Q: What does r2SCAN+rVV10 shifted to the HSE06 gap give for hexagonal ordered Cs<sub>2</sub>Rb<sub>0.5</sub>K<sub>0.5</sub>Sb in P-6m2, no. 187?
A: The calculated absorption onset relative to the band gap is 0.39 eV, the direct absorption onset at α = 10 μm⁻¹ is 1.64 eV, the direct optical absorption coefficient α at λ = 589 nm is 46 per μm and the ideal solar cell efficiency η (thickness L = 0.5 μm, direct absorption) is 17.6 %.

Q: What does r2SCAN+U shifted to the HSE06 gap give for triclinic Zn<sub>2</sub>Cr<sub>3</sub>O<sub>8</sub> in P-1, no. 2?
A: The calculated absorption onset relative to the band gap is 0.13 eV, the direct absorption onset at α = 10 μm⁻¹ is 2.16 eV, the direct optical absorption coefficient α at λ = 589 nm is 7.1 per μm and the ideal solar cell efficiency η (thickness L = 0.5 μm, direct absorption) is 19.9 %.